r²SCANh predicts that Lu2 O5 Pb1 Zn1 (No. 44) has a volume of the conventional unit cell (18 atoms) of 238.3 Å³.
r²SCAN predicts that Cu1 Mg3 Y1 (No. 65) has a volume of the conventional unit cell of 436.0 Å³ and a number of atoms in the cell of 20.
r²SCAN gives Ba3 Cd1 O4 (No. 65) a volume of the conventional unit cell of 311.8 Å³ and a number of atoms in the cell of 16.
r²SCAN gives Li2Mg2BiAs (P-4m2) a volume of the conventional unit cell (6 atoms) of 136.2 Å³.